{"compound": "BiAuO3", "space_group": "Pbcm, No. 57", "system": "T = 300 K", "method": "DFT-r2SCAN", "phonon frequency below which 50% of the heat is carried [cm-1]": 45, "phonon frequency below which 90% of the heat is carried [cm-1]": 273}
{"compound": "Na6O(SO4)2", "space_group": "Fm-3m", "system": "at 300 K", "method": "DFT-r2SCAN", "phonon frequency below which 50% of the heat is carried [cm-1]": 73, "phonon frequency below which 90% of the heat is carried [cm-1]": 152}
{"compound": "LaAs2", "space_group": "P21/c", "system": "at 600 K", "method": "r2SCAN+rVV10", "phonon frequency below which 50% of the heat is carried [cm-1]": 47, "phonon frequency below which 90% of the heat is carried [cm-1]": 108}
{"compound": "Ba2Zn2As3", "space_group": "C2/m", "system": "at 300 K", "method": "r2SCAN+rVV10", "phonon frequency below which 50% of the heat is carried [cm-1]": 36, "phonon frequency below which 90% of the heat is carried [cm-1]": 96}